Calculated properties

crystal  space group  method  remark  net moment per formula unit [μB]
monoclinic Pd6Ni5Fe  P2/m  DFT (r2SCAN)  -  9.65
trigonal AgCo2Zr  P3  DFT (r2SCAN)  the magnetic order is undecided  1.7
Li2Co3NbO8  P63mc  r²SCAN+rVV10  -  0.00
tetragonal Au8Cr  I4/mmm  DFT (r2SCAN)  -  4.42
La5In3  I4/mcm  r²SCAN+rVV10  -  1.00
NaMg3Ti7SiO16  P1  r²SCAN+U  -  0.00
trigonal MoPoO8S  P3m1  r²SCAN+D4  -  0.00
orthorhombic In4C  Pmma  DFT (r2SCAN)  -  0.00
rhombohedral Pd2Ni2Ag6LiNaO12  R3  r²SCAN+U  -  0.00
rhombohedral ScSmRb2Se4  R-3m  r²SCAN+rVV10  4f moments left out  0.00
triclinic C15H15MnN5O4  P-1  r²SCAN+rVV10  -  0.00
monoclinic CaBaLi4Te4  P2/m  HSEsol  -  0.00
orthorhombic Au3CuEu2Ge4  C222  BEEF-vdW  another spin order may be lower  13.75
rhombohedral PtNiO3  R-3  hybrid DFT (HSE06)  -  0.00
orthorhombic Al3B4  Immm  DFT (r2SCAN)  -  0.00
trigonal PtLi2F6  P-31m  DFT (r2SCAN)  -  0.00
orthorhombic TiCoCe2S5  Cmc2_1  DFT (r2SCAN)  -  2.00
Cs2CrH5  P4/mmm  r²SCAN+rVV10  -  0.00
tetragonal PtCo3Fe3  I4mm  EV93  another spin order may be lower  13.79
monoclinic Bi4As3Se  Pm  r²SCAN+rVV10  -  0.00
orthorhombic YLuS3  Pnma  DFT (r2SCAN)  -  0.00
SrCdS2  Pnma  DFT (r2SCAN)  -  0.00
cubic Mg16Si7PoO32  P-43m  r²SCAN0  -  0.00
tetragonal ZnPt4Cr  P4/mmm  rev-vdW-DF2  not the ground state  0.40
orthorhombic NiCo2VSi2  Pmc2_1  DFT (PBEsol)  another spin order may be lower  1.67
tetragonal In4Sb3As  I-42m  r²SCAN+rVV10  -  0.00
tetragonal Ti2N  P4/mmm  DFT (r2SCAN)  -  0.00
tetragonal Be2SrN2  I4/mcm  DFT (r2SCAN)  -  0.00
L12 TiCo3  Pm-3m  DFT (PBE)  -  2.70
MgCuMn4O8  F-43m  DFT (PBE)  another spin order may be lower  9.05
orthorhombic Ti2BeCaO6  Pmc2_1  DFT (r2SCAN)  -  0.00
orthorhombic CoFeB2  Pmn2_1  DFT (r2SCAN)  -  1.31